Q: What does r2SCAN0 give for Ca8NiPt7F48 (space group R-3, rhombohedral)?
A: The unit-cell volume (hexagonal axes) is 2796 Å³ and the number of atoms in the cell is 192.

Task: estimate the HSE06 hybrid DFT result for calcite-type VBO3.
Answer: unit-cell volume (hexagonal axes, 30 atoms) 268.2 Å³

Q: What does optB88-vdW give for CaSc2Se4 (space group I422, tetragonal)?
A: The unit-cell volume is 373.9 Å³ and the number of formula units Z is 2.

Q: What does r2SCAN meta-GGA give for RuSi (space group Pnma, orthorhombic)?
A: The unit-cell volume (Z = 4) is 107.4 Å³.

Q: What does DFT (PBEsol) give for Cs2CuScCl6 (space group P-3m1)?
A: The unit-cell volume (Z = 1) is 268.3 Å³.

Task: estimate the PBE+D3(BJ) result for 3R-WS2 (space group R3m).
Answer: unit-cell volume (hexagonal axes) 156.5 Å³ and number of formula units Z 3

Q: What does SevenNet-0 (machine-learned potential) give for SrCaF2Br2 (space group P-1)?
A: The unit-cell volume is 324.2 Å³, the number of formula units Z is 2 and the volume per atom is 27.02 Å³.

Q: What does DFT (PBEsol) give for η-AuSn4 (space group Ccce)?
A: The unit-cell volume (Z = 4) is 497.4 Å³ and the volume per atom is 24.87 Å³.